Computed values

At the r2SCAN+rVV10 level, monoclinic BaAg₂SiTe₂Se₂ [C2] shows a VBM-referenced center of mass of the occupied Te 5s partial DOS of -11.84 eV, a 5p-projected electron count per Te site in the occupied bands of 4.7, a VBM-referenced center of mass of the occupied Te 5p partial DOS of -3.32 eV, a 4p-projected electron count per Se site in the occupied bands of 4.8 and a VBM-referenced center of mass of the occupied Se 4p partial DOS of -3.81 eV.
According to r2SCAN+rVV10, cubic ZnS (110) with a rhombohedral SrSn₂As₂ (0001) overlayer has a minimum interfacial distance of 2.77 Å and an interface dipole potential of -0.77 eV.
At the r2SCAN+U level, Na4NiSeO6 [C2] shows a m*h,b of 13 mₑ, an a-axis hole effective mass of 14 mₑ and a hole effective mass perpendicular to the ab plane of 40 mₑ.
At the r²SCAN level, cubic Fe₂MnSi [Fm3̄m] shows a largest atomic magnetic moment of 2.76 μB, a μ0M of 0.00 T, a Fermi-level spin polarization magnitude of 0.00 % and an energy of the lowest non-ferromagnetic order relative to the ferromagnetic state of -50 meV per magnetic atom. Experimentally, it has a saturation moment per atom of 0.44 μB (L2_1).
At the r²SCAN level, MnTa4S8 [P63/mmc] shows a Ta–S nearest-neighbor distance of 2.45 Å and a Mn–S nearest-neighbor distance of 2.52 Å.
At the r²SCAN level, Ga4Al2Bi [C2/m] shows a magnitude of the Al quadrupole coupling constant of 7.16 MHz, a highest NQR transition frequency for Al of 2.11 MHz, an EFG Vzz (Bi) of -25.5 ×10²¹ V/m², a ηQ(Bi) of 0.53, a magnitude of the Bi quadrupole coupling constant of 260 MHz and a highest NQR transition frequency for Bi of 42.3 MHz.
At the PBEsol+DMFT level, monoclinic CuSeO₃ [P2₁/m] (constrained to the AgSeO₃ lattice) shows a highest long-lived on-site d-electron moment in the paramagnetic (PM) phase of 0.953 μB and a largest instantaneous d-shell magnetic moment of 0.989 μB.
At the r²SCAN level, Rb6O [P63/m] shows a distance to the convex hull of 0.0 meV atom⁻¹, an E_coh of 1.53 eV per atom and a density ρ of 1.82 g/cc.
According to HSE06 + spin-orbit coupling, the Ga₀.₅₆₂₅Al₀.₄₃₇₅N/Ga₀.₃₇₅Al₀.₆₂₅N interface, coherently strained to (0001)-oriented AlN (remark: this method failed a lab check: barrier for holes) has a valence band offset (Ga0.5625Al0.4375N relative to Ga0.375Al0.625N) of 0.154 eV.
At the HSE06 level, triclinic RbMgFe₂Br₈ [P1] shows a computed band gap Eg of 1.37 eV.
At the r²SCAN level, cubic HfPdZnAl [F4̄3m] shows a total DOS at the Fermi energy calculated with SOC of 0.31 per eV per atom.
According to r2SCAN+rVV10, monoclinic Na₂MnTe₃ [C2/m] has a total DOS at the Fermi energy calculated with SOC of 0.27 per eV per atom.